Crystal	Symmetry	Functional	Result
F6Mn2Pd	Cm, No. 8	r²SCANh	volume of the conventional unit cell 240.8 Å³; number of formula units Z 2; volume per atom 13.38 Å³
LuScSe3	R-3c, No. 167	PBEsol	volume of the conventional unit cell (hexagonal axes) 790.9 Å³; number of formula units Z 6
CoCsI4	P-1, No. 2	r²SCAN+U+rVV10	volume of the conventional unit cell 499.3 Å³; number of formula units Z 2
O4TiZr	P-4m2, No. 115	PBEsol	volume of the conventional unit cell (6 atoms) 62.14 Å³
PtNi3Ti2Si2	Pm	SevenNet-l3i5 (machine-learned potential)	volume of the conventional unit cell 104.2 Å³; number of formula units Z 1; volume per atom 13.02 Å³
PbCoCl4	I-42d	r²SCAN+U+rVV10	volume of the conventional unit cell 653.5 Å³; number of atoms in the cell 24; volume per atom 27.23 Å³
B2BeN4Si	I-4, No. 82	r2SCAN	volume of the conventional unit cell 112.2 Å³; number of formula units Z 2
B2 RuZr	-	PBEsol	volume of the conventional unit cell 33.77 Å³; number of formula units Z 1